Computed values

At the DFT-HSE06 level, AgCuIn2 [P-6m2] shows an E_form of 0.05 eV atom⁻¹.
According to DFT-r2SCAN, GeB4O7 [Pmn21] has a Bader volume averaged over Ge sites of 15.1 Å^3, a Bader volume averaged over B sites of 1.2 Å^3 and a Bader volume averaged over O sites of 11.4 Å^3.
According to r2SCAN+rVV10, barium tin iodide (Ba3SnI8) [C222] has a formation energy relative to the convex hull of 111 meV/atom, a cohesive energy of 3.41 eV atom⁻¹, a calculated density of 4.08 g/cm^3 and a heat of formation with spin-orbit effects included of -1.574 eV atom⁻¹.
According to DFT-r2SCAN, intermetallic RhPd4Pt5 [P4/mmm] has a CIE 1976 lightness of 89, an a* (CIELAB colour) of 0.00, a CIELAB yellow-blue coordinate b* of 4 and a CIELAB chroma C* of 4.
According to r2SCAN+rVV10, SiCl4 [P21/c] has a Bader volume averaged over Si sites of 4.3 Å^3 and a Bader volume averaged over Cl sites of 33.0 Å^3.
According to r2SCAN0, YAlO3 [Pnma] has a calculated E_g^dir of 8.60 eV.
According to DFT-r2SCAN, Ca2Pd2Sn [Fdd2] has a V_zz(Ca) of -2.13 ×10²¹ V/m², an electric field gradient asymmetry η at the calcium nucleus of 0.46, a Ca quadrupolar coupling constant C_Q (absolute value) of 2.10 MHz, a highest ν_NQR(Ca) of 0.440 MHz, a V_zz(Pd) of -11.5 ×10²¹ V/m² and an electric field gradient asymmetry η at the palladium nucleus of 0.75.
At the r2SCAN with HSE06 band edges level, a Si-site vacancy in orthorhombic MgSiO3 perovskite (in the growth that favours it most) shows a formation energy at the VBM for charge state +4 of 1.50 eV, a formation energy at the VBM for charge state +3 of 2.69 eV, a formation energy at the VBM for charge state 0 of 6.54 eV, a formation energy at the VBM for charge state -3 of 12.05 eV and a formation energy at the VBM for charge state -4 of 15.11 eV.
According to r2SCAN+U, potassium strontium manganese oxide (KSrMnO4) [P212121] has an average electron effective mass of 3.90 m0.
According to DFT-r2SCAN, Ta4CoAl [P4/mcc] has a Ta 5d PDOS at E_F (states/eV/Ta atom) of 0.90, a Co 3d PDOS at E_F (states/eV/Co atom) of 0.90 and an Al 3p PDOS at E_F (states/eV/Al atom) of 0.20.
At the r2SCAN+rVV10 level, Li4H16Sb3PC4O12 [P1] (remark: doubtful: it includes the strain energy of another functional's geometry) shows an E_form of -1.02 eV atom⁻¹.
At the r2SCAN+rVV10 level, PaHSeI [R3m] shows a Pa 6d PDOS at E_F (states/eV/Pa atom) of 0.096, a Pa 5f PDOS at E_F (states/eV/Pa atom) of 1.67, a H 1s PDOS at E_F (states/eV/H atom) of 0.00, a Se 4p PDOS at E_F (states/eV/Se atom) of 0.048 and an I 5p PDOS at E_F (states/eV/I atom) of 0.028.
According to DFT-r2SCAN, lanthanum silver tin silicide (LaAg2SnSi) [I4mm] has a plasma energy ħω_p of 4.07 eV, a root-mean-square Fermi velocity of 7.60 ×10⁵ m/s, a figure of merit ρ_0λ of 23.4 ×10⁻¹⁶ Ω m², a minimum plasma frequency of 3.69 eV, an ω_p,max of 4.25 eV and a ρ_0λ along the best axis of 23.2 ×10⁻¹⁶ Ω m².
According to DFT-r2SCAN, intermetallic SrMgGaAl2 [Imm2] has a C44 of 50.5 GPa, a C55 of 53.6 GPa and a C66 of 41.0 GPa.
At the DFT-r2SCAN level, magnesium platinum scandium oxide (MgPtSc2O6) [R-3] (at 600 K) shows an upper cut-off frequency enclosing 50% of the integrated spectral thermal conductivity κ(ω) of 80 cm⁻¹ and an upper cut-off frequency enclosing 90% of the integrated spectral thermal conductivity κ(ω) of 254 cm⁻¹.
According to DFT-r2SCAN, barium molybdenum ruthenium phosphide (BaMoRuP2) [I-4m2] has a shortest Mo–P bond length of 2.38 angstrom, a shortest Ru–P bond length of 2.38 angstrom and a shortest Ba–P bond length of 3.44 angstrom.
According to vdW-DF2, fluorite-type SrCl2 has a modulus of elasticity in shear (isotropic) of 13.3 GPa, an isotropic Young's modulus of 35.4 GPa, a ν_iso of 0.333, a C11 of 68.9 GPa, a C12 of 18.7 GPa and a C13 of 18.7 GPa. Experimentally, SrCl2 (Fm-3m) has a shear modulus of 14.41 GPa (fluorite, 298 K, Hill average of single-crystal constants, Brillouin scattering elastic constants), a Poisson's ratio of 0.313 (fluorite, 300 K, Hill average of single-crystal constants, pulse ultrasonic elastic constants), a C11 of 68 GPa (fluorite, single crystal, 300 K, ultrasonic) and a C12 of 16 GPa (fluorite, single crystal, 300 K, ultrasonic).
At the DFT-r2SCAN level, BaYb2Si3O10 [P21/m] shows a mean net atomic charge of Ba from Bader analysis of 1.67 e, a mean net atomic charge of Yb from Bader analysis of 2.23 e, a mean net atomic charge of Si from Bader analysis of 3.32 e and a mean net atomic charge of O from Bader analysis of -1.61 e.
At the DFT-r2SCAN level, zirconium silicide (Zr2Si) [I4/mcm] shows a bulk elastic modulus of 132 GPa.
According to DFT-r2SCAN, lanthanum copper titanium sulfide (La2CuTiS5) [Cmc21] (at 300 K) has a third-order anharmonic force in classically sampled thermal configurations as a percent of the harmonic force of 18, a percentage share of four-phonon interactions in the scattering of heat-conducting phonons of 6 and a percentage contribution of tunneling to thermal conductivity of 6.
According to r2SCAN+rVV10, a film of Co(0001) on Ta2O5(111) (remark: this method failed a lab check: a work of adhesion's change between two substrates) has a W_sep of 1.23 J m⁻², an adhesion work (no more than twice the surface energy of the metal) of 1.23 J m⁻² and an angle of contact of 121 degrees.
According to DFT-r2SCAN, rubidium barium osmium oxide (Rb2BaOsO4) [I-4] has an O quadrupolar coupling constant C_Q (absolute value) of 0.908 MHz and a highest ν_NQR(O) of 0.269 MHz.
At the rVV10 level, ZnAsS3 [C2/m] (+1.5% biaxial strain in the (001) plane, other dimensions held) (remark: without LO-TO splitting) shows a top zone-centre optical mode of 372 cm⁻¹.
At the r2SCAN+SOC level, free carriers (electrons) in sodium gallium chloride (NaGaCl4) [P212121] shows a Seebeck coefficient α for a doping density of 1e+18/cm³ at 300 K of -423 uV/K, a Seebeck coefficient α for a doping density of 1e+19/cm³ at 300 K of -230 uV/K and a Seebeck coefficient α for a doping density of 1e+20/cm³ at 300 K of -78 uV/K.
According to r2SCAN+SOC, free carriers (electrons) in bismuth oxide (Bi2O3) [Pbcn] has a maximum S²σ/τ at 300 K of 3.6 ×10¹⁰ W/(m K² s), a maximum S²σ/τ at 600 K of 9.5 ×10¹⁰ W/(m K² s) and a maximum S²σ/τ at 900 K of 16 ×10¹⁰ W/(m K² s).
At the DFT-HSE06 level, Zn3BeSi2O8 [R3] shows a calculated VBM–CBM gap of 5.35 eV.
According to DFT-r2SCAN, rhodium indium tin selenide (Rh3InSnSe2) [R-3m] has a B/G of 2.03, a longitudinal sound velocity of 4.55 km s⁻¹, a transverse elastic wave velocity v_t of 2.48 km s⁻¹, an average sound speed v_avg of 2.77 km s⁻¹, a Debye temp. of 310 K and a κ_L,min of 0.75 W/(m K).
At the DFT-r2SCAN level, EuCu(SeO3)2 [C2/c] shows a shortest Se–O bond length of 1.69 angstrom, a shortest Cu–O bond length of 1.99 angstrom and a shortest Eu–O bond length of 2.49 angstrom.
According to DFT-r2SCAN, bismuth vanadium oxide (Bi4V2O11) [P-1] has a B/G of 1.38, a longitudinal sound velocity of 3.77 km s⁻¹, a transverse elastic wave velocity v_t of 2.29 km s⁻¹, an average sound speed v_avg of 2.53 km s⁻¹, a Debye temp. of 308 K and a κ_L,min of 0.78 W/(m K).
According to DFT-r2SCAN, intermetallic Zr2MnAu [P4/mmm] has a Zr 4d PDOS at E_F (states/eV/Zr atom) of 0.77, a Mn 3d PDOS at E_F (states/eV/Mn atom) of 0.24 and an Au 5d PDOS at E_F (states/eV/Au atom) of 0.087.
According to DFT-r2SCAN, sodium lithium bromide (NaLi5Br6) [C2/m] has a ΔE(VB1–VB2) of 0.00 eV.
At the r2SCAN with HSE06 band edges level, Se replacing Cl in heidornite (Na2Ca3B5O8(SO4)2(OH)2Cl) (in the growth that favours it most) shows a formation energy at the VBM for charge state +3 of -2.95 eV, a formation energy at the VBM for charge state +2 of -1.81 eV, a formation energy at the VBM for charge state 0 of 1.77 eV and a formation energy at the VBM for charge state -1 of 5.00 eV.